Computed values

[r2SCAN meta-GGA] Pd₆Au₅Al (Cmmm): nearest neighbours (Pd–Al) = 2.64 Å, nearest neighbours (Pd–Au) = 2.71 Å
[r2SCAN+rVV10] CsAuCl₄ (cesium tetrachloroaurate(III)) (C2/c), (111) face, outermost layer Cl, subsurface Cl, Cl, Cl and Cs: tensile surface stress averaged over directions = 0.2 N/m
[DFT (PBEsol)] Ti₂CuPdGa₂ (P-6m2): resistivity times mean free path, ρλ (in the basal plane) = 23.55 10⁻¹⁶ Ω m², resistivity times mean free path, ρλ (along c) = 4.262 10⁻¹⁶ Ω m², Poisson's ratio (Hill average) = 0.302, longitudinal speed of sound in a polycrystal = 5.538 km/s, transverse speed of sound in a polycrystal = 2.947 km/s, elastic Debye temperature = 402.4 K
[r2SCAN + spin-orbit coupling] NaCuZrS₃ (Cmcm) (remark: The undoped crystal's own electrons and holes change the coefficient by 10 μV/K or more up to 10¹⁸ per cm³ at 600 K and up to 10¹⁹ at 900 K, and the second set's often at heavier doping and lower temperature too. Those values hang on the gap, and on giving electrons and holes the same relaxation time. r2SCAN usually makes a gap too narrow. HSE06 gives these bands a gap of 1.40 eV): undoped conductivity over relaxation time (a, 600 K) = 0.015 ×10¹⁸ per Ω m s, undoped conductivity over relaxation time (a, 900 K) = 0.32 ×10¹⁸ per Ω m s, undoped conductivity over relaxation time (b, 600 K) = 0.00034 ×10¹⁸ per Ω m s, undoped conductivity over relaxation time (b, 900 K) = 0.0053 ×10¹⁸ per Ω m s, undoped conductivity over relaxation time (c, 600 K) = 0.0026 ×10¹⁸ per Ω m s, undoped conductivity over relaxation time (c, 900 K) = 0.059 ×10¹⁸ per Ω m s
[HSE06 hybrid DFT] ordered ZnTe₀.₈₇₅S₀.₁₂₅ (P-42m): theoretical band gap with spin-orbit coupling = 1.94 eV
[r2SCAN+U] KLi6UO6 (R-3m): bulk modulus = 91 GPa
[r2SCAN meta-GGA] Li₃In(BO₃)₂ (P2₁/c): electron mass (at 29° from [101]) = 0.54 m_e, electron mass (at 15° from [10−1]) = 0.67 m_e, electron mass (along b) = 0.70 m_e
[DFT (PBEsol)] Sr₂PtZn₇ (C222), gold-on-zinc substitution (Au_Zn) (site 4 of 5), 1 out of 21: density of states within about 0.4 eV of the Fermi level = 0.455 states/eV per atom
[r2SCAN+U] Bi₂ZnMnO₆ (P4mm): energy above hull = 98 meV/atom, density = 8.22 g/cm³, formation energy with spin-orbit coupling = -1.413 eV/atom
[SCAN+rVV10] YSc₂Se₃ (P-3m1) (remark: doubtful: it includes the strain energy of another functional's geometry): formation energy = -1.85 eV/atom
[r2SCAN+rVV10] enargite-type Cu₃SbS₄, mercury-on-copper substitution (Hg_Cu) (site 1 of 2), 1 out of 12: density of states within about 0.4 eV of the Fermi level = 0.331 states/eV per atom
[HSE06 hybrid DFT] GeₓTi₁₋ₓO₂ (x = 0.381) (P4₂/mnm), chemically disordered alloy: theoretical band gap with spin-orbit coupling = 3.26 eV
[r2SCAN meta-GGA] Sc₆C₂PSe₃ (C2/m): field gradient Vzz (C) = -0.39 ×10²¹ V/m², field gradient's asymmetry (C) = 0.10, field gradient Vzz (P) = -0.41 ×10²¹ V/m², field gradient's asymmetry (P) = 0.54
[r2SCAN meta-GGA] La2MgSi2 (P4/mbm): elastic constant (C11) = 92.8 GPa, elastic constant (C12) = 43.2 GPa, elastic constant (C13) = 49.8 GPa, elastic constant (C33) = 123 GPa, elastic constant (C44) = 66.8 GPa, elastic constant (C66) = 59.1 GPa
[r2SCAN + spin-orbit coupling] ZnSnP₂ (zinc tin diphosphide) (P-4m2), holes (remark: The undoped crystal's own electrons and holes change the coefficient by 10 μV/K or more up to 10¹⁸ per cm³ at 900 K, and the second set's often at heavier doping and lower temperature too. Those values hang on the gap, and on giving electrons and holes the same relaxation time. r2SCAN usually makes a gap too narrow. HSE06 gives these bands a gap of 1.27 eV): highest power factor over relaxation time (with a coefficient of at least 100 microvolt per K, 300 K) = 14 ×10¹⁰ W/(m K² s)
[G0W0+BSE] AgNCO (P2₁/m): binding energy of the lowest direct exciton = 0.736 eV, refractive index at 589 nm with excitons = 2.000
[r2SCAN meta-GGA] Ba₃TaO₆ (C2/m): states at Fermi level with spin-orbit coupling = 0.48 per eV per atom
[LDA (VWN)] γ-InSe (R3m), +3.38% shear strain between [1-100] and [11-20]: theoretical smallest direct gap = 0.242 eV [measured: unstrained InSe (rhombohedral, R3m): smallest direct gap 1.35 eV]
[r2SCAN+rVV10] CaSn3Se4 (Pm): volume = 26.9 Å³/atom
[r2SCAN meta-GGA] LiCaPO4 (P31c) (remark: without LO-TO splitting): highest zone-center phonon = 1142 cm-1
[HSE06 hybrid DFT] Ba₂NpAmO₆ (Fm-3m): theoretical least direct gap = 2.40 eV
[r2SCAN+U] AgCuF3 (P63/mmc): formation energy = -1.55 eV/atom
[r2SCAN meta-GGA] YAu₃ (Pm-3n): states at the Fermi level per eV per atom of its element (Y 4d) = 0.090, states at the Fermi level per eV per atom of its element (Au 5d) = 0.023
[PET-MAD-S 1.6 (machine-learned potential)] CdZnO2 (P-4m2): volume = 13.8 Å³/atom
[r2SCAN meta-GGA] Mg3ZnS4 (R-3m): lattice constant a = 3.657 Å, lattice constant c = 35.78 Å, density = 3.204 g/cm³, mean distance to the nearest neighbour = 2.577 Å
[DFT-LDA] Pt₃SeS₃Te₂ (P3m1), (0001)-plane biaxial strain: -1.2%: density of states within about 0.2 eV of the Fermi level = 0.317 states/eV per atom
[r2SCAN meta-GGA] Ba₃Sb₂P (P-62m), (11-20) face (remark: may be polar): surface energy = 0.63 J/m2
[DD-r2SCANH with spin-orbit coupling] ZnBeTe₂ (P-4m2): theoretical band gap = 2.48 eV
[rigid-ion Morse (force field)] ZrSnO₄ (I-4m2), (001)-plane biaxial strain: +1.6%: lowest optical phonon at the zone centre (negative if imaginary) = 179.2 cm⁻¹
[r2SCAN+rVV10] CuSe6Br2 (P-1): electrons per atom (filled shells, Cu 3d) = 9.5, band centre from the valence band top (filled shells, Cu 3d) = -2.54 eV, electrons per atom (filled shells, Se 4p) = 4.0, band centre from the valence band top (filled shells, Se 4p) = -3.19 eV, electrons per atom (filled shells, Br 4p) = 5.5, band centre from the valence band top (filled shells, Br 4p) = -2.34 eV
[HSE06 hybrid DFT] KIO₂F₂ (potassium difluorodioxoiodate) (Pca2₁): theoretical least direct gap = 5.72 eV, theoretical band gap with spin-orbit coupling = 5.46 eV, theoretical least direct gap with spin-orbit coupling = 5.49 eV
[r2SCAN meta-GGA] CaAl₂Se₂S₂ (Ama2): shear modulus = 24 GPa, Young's modulus = 61 GPa